DFT results

Task: estimate the DFT (r2SCAN) result for Zr3Pt2 (P4/mbm).
Answer: width of the energy range where the principal components of Re ε differ in sign 0.00 eV and average imaginary part of the interband relative permittivity (800–2500 nm) 53

Q: What does DFT (r2SCAN) give for Sr4MgZn (P4/mmm)?
A: The width of the energy range where the principal components of Re ε differ in sign is 0.00 eV and the average imaginary part of the interband relative permittivity (800–2500 nm) is 23.